Simulation summary

compound & symmetry & case & experimental value & theory & result \\
\hline
Cd2ZnO3 & Imm2 & - & - & r2SCAN meta-GGA & vib. entropy (50 K) 23.4 J/(mol K); vib. entropy (100 K) 58.2 J/(mol K); vib. entropy (200 K) 117.0 J/(mol K); vib. entropy (298 K) 163.2 J/(mol K); vib. entropy (600 K) 258.0 J/(mol K); vib. entropy (1000 K) 332.4 J/(mol K) \\
LaRuAl & C2/m & - & - & PBEsol+DMFT & electronic specific heat coefficient 4.494 mJ/(mol K²) \\
Pd$_8$YP$_2$ & C2/m & - & - & r2SCAN meta-GGA & E$_{hull}$ 36 meV per atom; cohesive energy (E$_{coh}$) 4.64 eV/atom; DOS at E$_F$ 0.40 per eV per atom; unrenormalised electronic heat capacity coefficient 10.3 mJ/(mol K²); crystallographic density D$_x$ 9.53 g cm⁻³ \\
tetragonal Ag1 Al3 Ce1 & I4mm, tetragonal & - & - & r2SCAN meta-GGA & E$_{hull}$ 0.0 meV per atom; cohesive energy (E$_{coh}$) 3.95 eV/atom; DOS at E$_F$ 0.29 per eV per atom; unrenormalised electronic heat capacity coefficient 3.45 mJ/(mol K²); crystallographic density D$_x$ 5.30 g cm⁻³ \\
NbTaZr & Cm & - & - & PBEsol+DMFT & electronic specific heat coefficient 9.783 mJ/(mol K²) \\
TiAlNb2O8 & C222 & - & - & PBEsol+DMFT & electronic specific heat coefficient 16.48 mJ/(mol K²) \\
B2 ScRh & Pm-3m & - & Sommerfeld coefficient = 1.57 mJ/(mol K²) (CsCl type) & r2SCAN meta-GGA & dimensionless electron–phonon coupling (EPC) strength λ 0.06; proportion of the total e-ph coupling strength λ carried by the three lowest-lying branches 44 %; T$_c$ 0.00 K; anisotropic superconducting transition temperature 0.00 K; renormalized Sommerfeld coefficient γ$_0$(1 + λ$_{ep}$) 1.3 mJ/(K² mol of formula units); spin-summed Fermi-level DOS 0.26 per eV per atom \\
Hf2V3N5 & P-6m2 & on the lattice of Nb2V3N5 & - & PBEsol+DMFT & electronic specific heat coefficient 11.17 mJ/(mol K²) \\
AuCu$_4$Mn & F$\bar{4}$3m & - & - & r2SCAN meta-GGA & E$_{hull}$ 58 meV per atom; cohesive energy (E$_{coh}$) 3.76 eV/atom; DOS at E$_F$ 0.39 per eV per atom; unrenormalised electronic heat capacity coefficient 5.46 mJ/(mol K²); crystallographic density D$_x$ 10.6 g cm⁻³; ΔH$_f$ (incl. SOC) -0.063 eV/atom \\
Ge$_2$SeS & R3m & - & - & r2SCAN+rVV10 & heat capacity at constant volume (50 K) 36.8 J/(mol K); heat capacity at constant volume (100 K) 65.2 J/(mol K); heat capacity at constant volume (200 K) 87.6 J/(mol K); heat capacity at constant volume (298 K) 94.0 J/(mol K); heat capacity at constant volume (600 K) 98.4 J/(mol K); heat capacity at constant volume (1000 K) 99.2 J/(mol K) \\
Al$_5$Ti & Cm & - & - & PBEsol+DMFT & electronic specific heat coefficient 8.238 mJ/(mol K²) \\
Gd2Ti2O7 & Fd-3m & - & - & r2SCAN meta-GGA & vib. entropy (50 K) 30 J/(mol K); vib. entropy (100 K) 75 J/(mol K); vib. entropy (200 K) 167 J/(mol K); vib. entropy (298 K) 245 J/(mol K); vib. entropy (600 K) 412 J/(mol K); vib. entropy (1000 K) 547 J/(mol K) \\